First-principles data

TiVO3 (space group R3c, no. 161)
functional: SevenNet-0 (machine-learned potential)
conventional cell volume (hexagonal axes): 325.9 Å³
number of atoms in the cell: 30

YCoRhSi2 (space group I-4m2, no. 119)
functional: r2SCAN meta-GGA
conventional cell volume (10 atoms): 154.0 Å³
volume per atom: 15.40 Å³

Y2ThN (space group Immm)
functional: r²SCAN+rVV10
conventional cell volume: 194.6 Å³
number of atoms in the cell: 8

GeAsSe (space group C2/m, no. 12)
functional: r²SCAN+D4
conventional cell volume: 341.4 Å³
number of atoms in the cell: 12

Ti3GaO (space group Cmcm, no. 63)
functional: MACE-MPA-0 (machine-learned potential)
conventional cell volume (Z = 4): 271.5 Å³
volume per atom: 13.57 Å³

Ni5Li4Ga (space group P4/m, no. 83)
functional: DFT (PBE)
conventional cell volume (10 atoms): 113.7 Å³
volume per atom: 11.37 Å³

La3Si3F2 (space group Amm2, no. 38)
functional: r²SCAN+rVV10
conventional cell volume (32 atoms): 662.7 Å³

Fe4Si7 (space group P-4c2, no. 116)
functional: r2SCAN meta-GGA
conventional cell volume (44 atoms): 516.1 Å³

PtNi3 (space group Cmmm)
functional: PET-OMat-S (machine-learned potential)
conventional cell volume: 97.49 Å³
number of formula units Z: 2

Co4Pt (space group I4/m, no. 87)
functional: r2SCAN meta-GGA
conventional cell volume (10 atoms): 118.7 Å³

FeCo2Ge2As4 (space group P2_1/c, no. 14)
functional: r2SCAN meta-GGA
conventional cell volume: 282.8 Å³
number of atoms in the cell: 18

C6H10BF4N3O2 (space group P2_1, no. 4)
functional: r²SCAN+rVV10
conventional cell volume: 433.2 Å³
number of formula units Z: 2

Cs2Lu4Rh11 (space group P-3m1, no. 164)
functional: DFT (PBE)
conventional cell volume: 455.4 Å³
number of formula units Z: 1
volume per atom: 26.79 Å³

pyrochlore cadmium pyrotantalate
functional: HSE06 hybrid DFT
conventional cell volume (Z = 8): 1123 Å³

Sr2Co4CuSb3 (space group P-4m2, no. 115)
functional: SevenNet-l3i5 (machine-learned potential)
conventional cell volume (Z = 1): 195.1 Å³

GdCoSi (space group P4/nmm, no. 129)
functional: r2SCAN meta-GGA
conventional cell volume: 105.2 Å³
number of formula units Z: 2

WMo2Ru (space group Fm-3m, no. 225)
functional: DFT (PBE)
conventional cell volume: 247.8 Å³
number of formula units Z: 4

LiCuZr4Sb6 (space group I-42m, no. 121)
functional: SCAN
conventional cell volume (Z = 2): 531.3 Å³

TaNbAsP (space group Imm2)
functional: SevenNet-0 (machine-learned potential)
conventional cell volume: 136.0 Å³
number of formula units Z: 2

Zr2ZnGe (space group P4/mmm, no. 123)
functional: r2SCAN meta-GGA
conventional cell volume (Z = 1): 74.15 Å³

MgZnZr2O6 (space group Cm, no. 8)
functional: r2SCAN meta-GGA
conventional cell volume: 220.2 Å³
number of formula units Z: 2

germanium diiodide (space group P-3m1, no. 164)
functional: r²SCAN+D4
conventional cell volume (Z = 3): 327.1 Å³

RuTe2 (space group Pa-3)
functional: DFT (PBEsol)
conventional cell volume (Z = 4): 259.2 Å³

NbCo2Pt (space group Fm-3m, no. 225)
functional: HSE03
conventional cell volume (Z = 4): 226.7 Å³

FeCoMn (space group Pnma)
functional: HSE06 hybrid DFT
conventional cell volume (12 atoms): 117.4 Å³

tin carbide (space group P3m1, no. 156)
functional: DFT (PBEsol)
conventional cell volume: 97.90 Å³
number of atoms in the cell: 6
volume per atom: 16.32 Å³

Ge2SeTe (space group R3m)
functional: r²SCAN+rVV10
conventional cell volume (hexagonal axes): 321.7 Å³
number of atoms in the cell: 12
volume per atom: 26.81 Å³

PtSeS (space group P3m1)
functional: r²SCAN+D4
conventional cell volume: 60.30 Å³
number of atoms in the cell: 3
volume per atom: 20.10 Å³

Sn3Si5 (space group P1, no. 1)
functional: PET-OMAD-S (machine-learned potential)
conventional cell volume (8 atoms): 199.3 Å³

TiW3CN3 (space group Pmm2)
functional: r²SCAN+SOC
conventional cell volume: 80.49 Å³
number of formula units Z: 1

Lu2IrNi (space group Fm-3m, no. 225)
functional: DFT (PBEsol)
conventional cell volume (Z = 4): 285.0 Å³

TeSe2 (space group C2/m, no. 12)
functional: r²SCAN+D4
conventional cell volume: 171.5 Å³
number of formula units Z: 2